Computed values

Task: estimate the r2SCAN meta-GGA result for KPr(SO4)2 (P-1).
Answer: elastic constant (C44) 33.8 GPa, elastic constant (C55) 32.0 GPa, elastic constant (C66) 29.8 GPa, elastic constant (C14) -9.4 GPa, elastic constant (C15) 1.3 GPa and elastic constant (C16) -3.2 GPa

Q: What does r2SCAN meta-GGA give for the (10-10) face of YAuGe (P63mc) (terminated by a half layer of Y over AuGe)?
A: The surface energy is 1.5 J/m².

Q: What does r2SCAN meta-GGA give for CoIrZnGe (F-43m)?
A: The volume is 13 Å³ per atom.

Task: estimate the HSE06 hybrid DFT result for Sc3RhO6 (R-3).
Answer: computed band gap 3.9 eV

Task: estimate the r2SCAN meta-GGA result for layered perovskite La2Ti2O7 (P21).
Answer: rms displacement along one axis at 298 K (La) 0.081 Å, rms displacement along one axis at 298 K (Ti) 0.067 Å and rms displacement along one axis at 298 K (O) 0.085 Å

Q: What does r2SCAN+rVV10 give for YZn3GaBi4 (P1)?
A: The volume is 26 Å³ per atom.

Measurements on TiO2 (I41/amd) find a band gap of 3.2 eV (anatase, bulk).
Q: What does r2SCAN + SOC give for anatase TiO2?
A: The r2SCAN gap with the coupling is 2.53 eV.

Q: What does r2SCAN meta-GGA give for Pt2AuIn2 (Immm)?
A: The mean Bader charge (Pt) is -0.77 e, the mean Bader charge (Au) is -0.33 e and the mean Bader charge (In) is 0.94 e.

Q: What does r2SCAN+rVV10 give for MgBr2 on antimonene?
A: The binding energy is 9.07 meV/Å², the spacing is 3.83 Å and the interface dipole is -0.123 eV.

Task: estimate the RPBE result for rocksalt TiN (Fm-3m).
Answer: net moment 0.0 μB per atom

Q: What does HSE06 hybrid DFT give for Cs2Rb3ReO6 (C2/m)?
A: The computed least direct gap is 3.60 eV, the computed band gap with spin-orbit coupling is 3.51 eV and the computed least direct gap with spin-orbit coupling is 3.55 eV.

Q: What does HSE06 hybrid DFT give for C18H4I4N4S4 (P-1) (at 6 GPa)?
A: The computed band gap is 1.8 eV.

Q: What does HSE06 hybrid DFT give for RaBeSiO4 (Cm)?
A: The computed least direct gap is 5.79 eV, the computed band gap with spin-orbit coupling is 5.78 eV and the computed least direct gap with spin-orbit coupling is 5.78 eV.

Q: What does r2SCAN+rVV10 give for O1-LiTiS2?
A: The energy of formation is -1.7 eV per atom.

Task: estimate the r2SCAN+U result for Mn2MoF7 (C2).
Answer: net moment 0.0 μB per atom

Task: estimate the HSE06 + SOC result for Ag6SeSF2 (P1).
Answer: undoped Seebeck coefficient (best conducting, 900 K) -160 μV/K, undoped Seebeck coefficient (second, 900 K) -339 μV/K and undoped Seebeck coefficient (third, 900 K) -538 μV/K